DFT results

| crystal | space group | method | result |
|---|---|---|---|
| HfGeTe4 | Cmc21 | a calculation of effective masses (r2SCAN on HSE06+D3's structure, without spin-orbit coupling) | hole mass in the lightest direction 0.31 mₑ; hole mass in the heaviest direction 0.87 mₑ; holes' distance to the next band at their edge 0.32 eV; electrons' least distance to the next band, among the states near their edge 0.00 eV; holes' least distance to the next band, among the states near their edge 0.22 eV |
| Cu3TaTe4 | P-43m | a calculation of effective masses (r2SCAN on HSE06's structure, without spin-orbit coupling) | hole mass in the lightest direction 0.617 mₑ; hole mass in the heaviest direction 0.617 mₑ; holes' distance to the next band at their edge 0.00 eV |
| GaSnSbO6 | P312 | a calculation of effective masses (r2SCAN on HSE06's structure, without spin-orbit coupling) | hole mass in the lightest direction 1.80 mₑ; hole mass in the heaviest direction 22.37 mₑ; holes' distance to the next band at their edge 0.42 eV; least vertical distance from the electrons' band to the next, near its edge, in r2SCAN 5.00 eV; holes' least distance to the next band, among the states near their edge 0.00 eV |
| Mg2Sn(CN2)N2 | I-4m2 | a calculation of effective masses (r2SCAN on HSE06's structure, without spin-orbit coupling) | hole mass in the lightest direction 1.59 mₑ; hole mass in the heaviest direction 2.60 mₑ; holes' distance to the next band at their edge 0.00 eV; least vertical distance from the electrons' band to the next, near its edge, in r2SCAN 1.19 eV; holes' least distance to the next band, among the states near their edge 0.00 eV |